Computed values

Ca₂Mn₃NiAs₄ (P4̄m2, #115) by PET-OMat-S (machine-learned potential) → volume of the unit cell (Z = 1) 178.9 Å³
CsRb₂LuTe₃ (C2/m, #12) by r2SCAN+rVV10 → unit cell volume (Z = 4) 1359 Å³, volume per atom 48.53 Å³
AlIn₂Ga₉Se₃S₉ (P31m, #157) by PBE+D3(BJ) → conventional cell volume (24 atoms) 558.2 Å³, volume per atom 23.26 Å³
Ba₂Bi₂O₂S₃ (C2/m, #12) by r2SCAN → cell volume V (Z = 2) 449.7 Å³
AcCrOSe₂ (C2/m, #12) by r2SCAN → volume of the conventional unit cell (Z = 4) 406.2 Å³, volume per atom 20.31 Å³
layered hexagonal AlN (P6₃/mmc, #194) by PBEsol → cell volume (4 atoms) 39.55 Å³
scheelite LaNbO₄ by PBE → unit cell volume (24 atoms) 346.9 Å³, volume per atom 14.45 Å³
CsNaN₄ (I4₁/amd, #141) by r2SCAN → unit cell volume 459.1 Å³, number of formula units Z 4, volume per atom 19.13 Å³
GaCrO3 (R3c) by r2SCAN+rVV10 → volume of the conventional unit cell (hexagonal axes, Z = 6) 288.9 Å³
Rh₃PtAl₄ (P4/mmm, #123) by r2SCAN → unit cell volume (Z = 1) 108.2 Å³
ScSb₃STe₅ (R3m, #160) by r2SCAN+rVV10 → volume of the conventional unit cell (hexagonal axes) 909.1 Å³, number of formula units Z 3, volume per atom 30.30 Å³
Sn2Se3S (Fmm2) by vdW-DF-C09 → unit cell volume (24 atoms) 601.3 Å³